1. NdZnGa(10-10) in P63mc, No. 186, slab: large: the study of adsorption in BEEF-vdW (on RPBE's structures) standard deviation of the hydrogen adsorption energy over the BEEF-vdW ensemble 0.14 eV
2. Sc10Zr5Ru10Ag9Si(001) in I4, No. 79: the study of adsorption in BEEF-vdW (on RPBE's structures) standard deviation of the hydrogen adsorption energy over the BEEF-vdW ensemble 0.11 eV, standard deviation σ_BEEF of the binding energy of adsorbed CO 0.30 eV, BEEF-vdW ensemble spread of the difference between the H* and CO* binding energies 0.27 eV
3. Ti5C4O2(001) in C2/m, No. 12: the study of adsorption in BEEF-vdW (on RPBE's structures) standard deviation of the hydrogen adsorption energy over the BEEF-vdW ensemble 0.11 eV